Computed values

monoclinic Eu2Cl5 in C2/c, no. 15 by r²SCAN+rVV10 → ħω_p 0.20 eV, √⟨v_F²⟩ 0.13 ×10⁵ m/s, bulk resistivity × electron mean free path 181 ×10⁻¹⁶ Ω m², minimum plasma frequency 0.17 eV, max. plasma freq. 0.23 eV, electrical resistivity times electron mean free path (ρ·λ) for transport along the best axis 140 ×10⁻¹⁶ Ω m²
rhombohedral Ag6RhF12 in R-3, no. 148 by DFT (r2SCAN) → ħω_p 0.60 eV, √⟨v_F²⟩ 0.89 ×10⁵ m/s, bulk resistivity × electron mean free path 128 ×10⁻¹⁶ Ω m², minimum plasma frequency 0.49 eV, max. plasma freq. 0.65 eV, electrical resistivity times electron mean free path (ρ·λ) for transport along the best axis 112 ×10⁻¹⁶ Ω m²
V3Ga in Cmcm by DFT (r2SCAN) → ħω_p 2.04 eV, √⟨v_F²⟩ 2.14 ×10⁵ m/s, bulk resistivity × electron mean free path 26.5 ×10⁻¹⁶ Ω m², minimum plasma frequency 1.96 eV, max. plasma freq. 2.17 eV, electrical resistivity times electron mean free path (ρ·λ) for transport along the best axis 23.5 ×10⁻¹⁶ Ω m²
hexagonal Zr6BBi2 in P-62m, no. 189 by DFT (r2SCAN) → ħω_p 1.88 eV, √⟨v_F²⟩ 2.90 ×10⁵ m/s, bulk resistivity × electron mean free path 44.0 ×10⁻¹⁶ Ω m², minimum plasma frequency 1.15 eV, max. plasma freq. 2.82 eV, electrical resistivity times electron mean free path (ρ·λ) for transport along the best axis 19.6 ×10⁻¹⁶ Ω m²
tetragonal Sc2RuRh in P4/mmm, no. 123 by DFT (r2SCAN) → ħω_p 5.88 eV, √⟨v_F²⟩ 6.59 ×10⁵ m/s, bulk resistivity × electron mean free path 10.1 ×10⁻¹⁶ Ω m², minimum plasma frequency 5.81 eV, max. plasma freq. 6.03 eV, electrical resistivity times electron mean free path (ρ·λ) for transport along the best axis 10.0 ×10⁻¹⁶ Ω m²
Ca3AgGe3 in C2/m by DFT (r2SCAN) → ħω_p 2.55 eV, √⟨v_F²⟩ 5.24 ×10⁵ m/s, bulk resistivity × electron mean free path 41.5 ×10⁻¹⁶ Ω m², minimum plasma frequency 1.11 eV, max. plasma freq. 3.51 eV, electrical resistivity times electron mean free path (ρ·λ) for transport along the best axis 23.8 ×10⁻¹⁶ Ω m²
trigonal AgV2Br6 in P-31m, no. 162 by r²SCAN+U+rVV10 → ħω_p 0.55 eV, √⟨v_F²⟩ 0.88 ×10⁵ m/s, bulk resistivity × electron mean free path 162 ×10⁻¹⁶ Ω m², minimum plasma frequency 0.35 eV, max. plasma freq. 0.62 eV, electrical resistivity times electron mean free path (ρ·λ) for transport along the best axis 129 ×10⁻¹⁶ Ω m²
tetragonal V7Os in I4/mmm, no. 139 by DFT (r2SCAN) → ħω_p 5.05 eV, √⟨v_F²⟩ 3.54 ×10⁵ m/s, bulk resistivity × electron mean free path 7.18 ×10⁻¹⁶ Ω m², minimum plasma frequency 3.74 eV, max. plasma freq. 5.59 eV, electrical resistivity times electron mean free path (ρ·λ) for transport along the best axis 5.85 ×10⁻¹⁶ Ω m²
monoclinic Pd8CuSi2 in C2/m, no. 12 by DFT (r2SCAN) → ħω_p 4.52 eV, √⟨v_F²⟩ 5.68 ×10⁵ m/s, bulk resistivity × electron mean free path 14.5 ×10⁻¹⁶ Ω m², minimum plasma frequency 4.24 eV, max. plasma freq. 4.81 eV, electrical resistivity times electron mean free path (ρ·λ) for transport along the best axis 13.1 ×10⁻¹⁶ Ω m²
rhombohedral Mg3Pd4Cu in R-3m, no. 166 by DFT (r2SCAN) → ħω_p 5.75 eV, √⟨v_F²⟩ 6.68 ×10⁵ m/s, bulk resistivity × electron mean free path 11.4 ×10⁻¹⁶ Ω m², minimum plasma frequency 5.74 eV, max. plasma freq. 5.76 eV, electrical resistivity times electron mean free path (ρ·λ) for transport along the best axis 11.3 ×10⁻¹⁶ Ω m²
monoclinic ZrNiAl3 in P21/m, no. 11 by DFT (r2SCAN) → ħω_p 3.66 eV, √⟨v_F²⟩ 4.32 ×10⁵ m/s, bulk resistivity × electron mean free path 16.6 ×10⁻¹⁶ Ω m², minimum plasma frequency 2.57 eV, max. plasma freq. 4.95 eV, electrical resistivity times electron mean free path (ρ·λ) for transport along the best axis 9.05 ×10⁻¹⁶ Ω m²
orthorhombic Pt3Cu3Al2 in Pmmm, no. 47 by DFT (r2SCAN) → ħω_p 4.73 eV, √⟨v_F²⟩ 7.24 ×10⁵ m/s, bulk resistivity × electron mean free path 17.2 ×10⁻¹⁶ Ω m², minimum plasma frequency 3.77 eV, max. plasma freq. 5.29 eV, electrical resistivity times electron mean free path (ρ·λ) for transport along the best axis 15.0 ×10⁻¹⁶ Ω m²
tetragonal ScNiIr2B in P4/mmm, no. 123 by DFT (r2SCAN) → ħω_p 1.68 eV, √⟨v_F²⟩ 3.48 ×10⁵ m/s, bulk resistivity × electron mean free path 71.8 ×10⁻¹⁶ Ω m², minimum plasma frequency 1.36 eV, max. plasma freq. 1.82 eV, electrical resistivity times electron mean free path (ρ·λ) for transport along the best axis 69.7 ×10⁻¹⁶ Ω m²
tetragonal Y3PdCu2 in P4/mmm, no. 123 by DFT (r2SCAN) → ħω_p 4.95 eV, √⟨v_F²⟩ 5.33 ×10⁵ m/s, bulk resistivity × electron mean free path 11.3 ×10⁻¹⁶ Ω m², minimum plasma frequency 4.15 eV, max. plasma freq. 5.30 eV, electrical resistivity times electron mean free path (ρ·λ) for transport along the best axis 9.98 ×10⁻¹⁶ Ω m²
monoclinic TiMo5 in C2/m, no. 12 by DFT (r2SCAN) → ħω_p 6.02 eV, √⟨v_F²⟩ 6.26 ×10⁵ m/s, bulk resistivity × electron mean free path 9.32 ×10⁻¹⁶ Ω m², minimum plasma frequency 5.87 eV, max. plasma freq. 6.27 eV, electrical resistivity times electron mean free path (ρ·λ) for transport along the best axis 8.77 ×10⁻¹⁶ Ω m²
hexagonal Sc5Si3 in P63/mcm, no. 193 by DFT (r2SCAN) → ħω_p 1.74 eV, √⟨v_F²⟩ 1.93 ×10⁵ m/s, bulk resistivity × electron mean free path 33.6 ×10⁻¹⁶ Ω m², minimum plasma frequency 1.70 eV, max. plasma freq. 1.76 eV, electrical resistivity times electron mean free path (ρ·λ) for transport along the best axis 31.2 ×10⁻¹⁶ Ω m²
monoclinic MgRhGa2 in P21/c, no. 14 by DFT (r2SCAN) → ħω_p 2.45 eV, √⟨v_F²⟩ 3.93 ×10⁵ m/s, bulk resistivity × electron mean free path 34.8 ×10⁻¹⁶ Ω m², minimum plasma frequency 1.98 eV, max. plasma freq. 2.75 eV, electrical resistivity times electron mean free path (ρ·λ) for transport along the best axis 28.3 ×10⁻¹⁶ Ω m²
Ba3Cu2Ag4 in C2/m by DFT (r2SCAN) → ħω_p 3.78 eV, √⟨v_F²⟩ 6.58 ×10⁵ m/s, bulk resistivity × electron mean free path 23.6 ×10⁻¹⁶ Ω m², minimum plasma frequency 3.07 eV, max. plasma freq. 4.12 eV, electrical resistivity times electron mean free path (ρ·λ) for transport along the best axis 20.4 ×10⁻¹⁶ Ω m²
Mn5Rh6Sn in Immm by DFT (r2SCAN) → ħω_p 3.10 eV, √⟨v_F²⟩ 3.61 ×10⁵ m/s, bulk resistivity × electron mean free path 20.4 ×10⁻¹⁶ Ω m², minimum plasma frequency 1.80 eV, max. plasma freq. 3.85 eV, electrical resistivity times electron mean free path (ρ·λ) for transport along the best axis 14.8 ×10⁻¹⁶ Ω m²
monoclinic La2AlGe6 in C2/m, no. 12 by DFT (r2SCAN) → ħω_p 2.88 eV, √⟨v_F²⟩ 5.32 ×10⁵ m/s, bulk resistivity × electron mean free path 33.8 ×10⁻¹⁶ Ω m², minimum plasma frequency 1.93 eV, max. plasma freq. 3.52 eV, electrical resistivity times electron mean free path (ρ·λ) for transport along the best axis 23.0 ×10⁻¹⁶ Ω m²
ThCd2 in P6/mmm by DFT (r2SCAN) → ħω_p 5.25 eV, √⟨v_F²⟩ 6.20 ×10⁵ m/s, bulk resistivity × electron mean free path 11.5 ×10⁻¹⁶ Ω m², minimum plasma frequency 3.48 eV, max. plasma freq. 7.65 eV, electrical resistivity times electron mean free path (ρ·λ) for transport along the best axis 5.70 ×10⁻¹⁶ Ω m²
Au5Ga in Cmmm by DFT (r2SCAN) → ħω_p 6.79 eV, √⟨v_F²⟩ 10.2 ×10⁵ m/s, bulk resistivity × electron mean free path 11.2 ×10⁻¹⁶ Ω m², minimum plasma frequency 6.23 eV, max. plasma freq. 7.38 eV, electrical resistivity times electron mean free path (ρ·λ) for transport along the best axis 9.35 ×10⁻¹⁶ Ω m²
orthorhombic ScAlSn in Cmcm, no. 63 by DFT (r2SCAN) → ħω_p 4.09 eV, √⟨v_F²⟩ 6.09 ×10⁵ m/s, bulk resistivity × electron mean free path 18.8 ×10⁻¹⁶ Ω m², minimum plasma frequency 3.79 eV, max. plasma freq. 4.38 eV, electrical resistivity times electron mean free path (ρ·λ) for transport along the best axis 15.6 ×10⁻¹⁶ Ω m²
hexagonal Nb3C2S in P63/mmc, no. 194 by DFT (r2SCAN) → ħω_p 4.60 eV, √⟨v_F²⟩ 5.28 ×10⁵ m/s, bulk resistivity × electron mean free path 13.3 ×10⁻¹⁶ Ω m²
rhombohedral La8AsP3S4 in R-3m, no. 166 by r²SCAN+rVV10 → ħω_p 4.07 eV, √⟨v_F²⟩ 6.87 ×10⁵ m/s, bulk resistivity × electron mean free path 21.1 ×10⁻¹⁶ Ω m², minimum plasma frequency 4.04 eV, max. plasma freq. 4.15 eV, electrical resistivity times electron mean free path (ρ·λ) for transport along the best axis 20.5 ×10⁻¹⁶ Ω m²
orthorhombic V2RhIr5 in Amm2, no. 38 by DFT (r2SCAN) → ħω_p 4.70 eV, √⟨v_F²⟩ 5.63 ×10⁵ m/s, bulk resistivity × electron mean free path 13.0 ×10⁻¹⁶ Ω m², minimum plasma frequency 4.45 eV, max. plasma freq. 5.12 eV, electrical resistivity times electron mean free path (ρ·λ) for transport along the best axis 10.7 ×10⁻¹⁶ Ω m²
hexagonal Zr6FeAl2 in P-62m, no. 189 by DFT (r2SCAN) → ħω_p 2.95 eV, √⟨v_F²⟩ 2.62 ×10⁵ m/s, bulk resistivity × electron mean free path 18.1 ×10⁻¹⁶ Ω m², minimum plasma frequency 1.42 eV, max. plasma freq. 4.70 eV, electrical resistivity times electron mean free path (ρ·λ) for transport along the best axis 8.39 ×10⁻¹⁶ Ω m²
EuPaP2 in R-3m by DFT (r2SCAN) → ħω_p 1.82 eV, √⟨v_F²⟩ 1.99 ×10⁵ m/s, bulk resistivity × electron mean free path 32.0 ×10⁻¹⁶ Ω m², minimum plasma frequency 1.72 eV, max. plasma freq. 2.01 eV, electrical resistivity times electron mean free path (ρ·λ) for transport along the best axis 27.1 ×10⁻¹⁶ Ω m²
NbFePd14 in P4/mmm by DFT (r2SCAN) → ħω_p 3.90 eV, √⟨v_F²⟩ 3.12 ×10⁵ m/s, bulk resistivity × electron mean free path 12.8 ×10⁻¹⁶ Ω m², minimum plasma frequency 3.47 eV, max. plasma freq. 4.09 eV, electrical resistivity times electron mean free path (ρ·λ) for transport along the best axis 12.1 ×10⁻¹⁶ Ω m²
orthorhombic Nb3Rh2Ir3 in Pmmm, no. 47 by DFT (r2SCAN) → ħω_p 4.92 eV, √⟨v_F²⟩ 4.27 ×10⁵ m/s, bulk resistivity × electron mean free path 9.91 ×10⁻¹⁶ Ω m², minimum plasma frequency 4.05 eV, max. plasma freq. 5.33 eV, electrical resistivity times electron mean free path (ρ·λ) for transport along the best axis 8.47 ×10⁻¹⁶ Ω m²
cubic PdAgAuBi in F-43m, no. 216 by DFT (r2SCAN) → ħω_p 5.48 eV, √⟨v_F²⟩ 10.6 ×10⁵ m/s, bulk resistivity × electron mean free path 17.3 ×10⁻¹⁶ Ω m²
MnCu3 in I4/mmm by DFT (r2SCAN) → ħω_p 4.56 eV, √⟨v_F²⟩ 6.12 ×10⁵ m/s, bulk resistivity × electron mean free path 15.2 ×10⁻¹⁶ Ω m², minimum plasma frequency 2.74 eV, max. plasma freq. 5.23 eV, electrical resistivity times electron mean free path (ρ·λ) for transport along the best axis 11.5 ×10⁻¹⁶ Ω m²